First-principles data

Compound; Symmetry; Method; Result
cubic YNi₄Au intermetallic; F4̄3m; r²SCAN; "E_hull 32 meV atom⁻¹; cohesive energy 4.70 eV atom⁻¹; Fermi-level density of states 0.83 per eV per atom; bare electronic specific heat coefficient γ 11.76 mJ/(mol K²); ρ 10.42 g/cm³; formation energy E_f calculated with spin–orbit coupling (SOC) -0.349 eV atom⁻¹"
triclinic Ba2 C2 I1; P1̄; r²SCAN+rVV10; "E_hull 0.0 meV atom⁻¹; cohesive energy 5.05 eV atom⁻¹; Fermi-level density of states 0.30 per eV per atom; bare electronic specific heat coefficient γ 3.55 mJ/(mol K²); ρ 4.69 g/cm³; formation energy E_f calculated with spin–orbit coupling (SOC) -0.782 eV atom⁻¹"
Sc6AuZn5; Cmmm; r²SCAN; "E_hull 0.0 meV atom⁻¹; cohesive energy 3.40 eV atom⁻¹; Fermi-level density of states 0.67 per eV per atom; bare electronic specific heat coefficient γ 19.0 mJ/(mol K²); ρ 5.90 g/cm³; formation energy E_f calculated with spin–orbit coupling (SOC) -0.498 eV atom⁻¹"
monoclinic Pd₂Ag₅Au₅ intermetallic; C2/m; r²SCAN; "E_hull 4 meV atom⁻¹; cohesive energy 3.41 eV atom⁻¹; Fermi-level density of states 0.25 per eV per atom; bare electronic specific heat coefficient γ 7.2 mJ/(mol K²); ρ 14.21 g/cm³; formation energy E_f calculated with spin–orbit coupling (SOC) -0.103 eV atom⁻¹"
orthorhombic La₅Ni₂Au₂ intermetallic; Cmce; r²SCAN; "E_hull 57 meV atom⁻¹; cohesive energy 4.45 eV atom⁻¹; Fermi-level density of states 1.00 per eV per atom; bare electronic specific heat coefficient γ 21.24 mJ/(mol K²); ρ 8.33 g/cm³; formation energy E_f calculated with spin–orbit coupling (SOC) -0.484 eV atom⁻¹"
monoclinic Sr₂Ag₂Ga intermetallic; C2/m; r²SCAN; "E_hull 57 meV atom⁻¹; cohesive energy 2.76 eV atom⁻¹; Fermi-level density of states 0.63 per eV per atom; bare electronic specific heat coefficient γ 7.45 mJ/(mol K²); ρ 5.53 g/cm³"
hexagonal Nb₂MnNi₃ intermetallic; P6₃/mmc; r²SCAN; "E_hull 53 meV atom⁻¹; cohesive energy 5.20 eV atom⁻¹; Fermi-level density of states 0.95 per eV per atom; bare electronic specific heat coefficient γ 13.38 mJ/(mol K²); ρ 8.72 g/cm³"
Pd8CuSi2; C2/m; r²SCAN; "E_hull 43 meV atom⁻¹; cohesive energy 4.61 eV atom⁻¹; Fermi-level density of states 0.36 per eV per atom; bare electronic specific heat coefficient γ 9.2 mJ/(mol K²); ρ 10.15 g/cm³"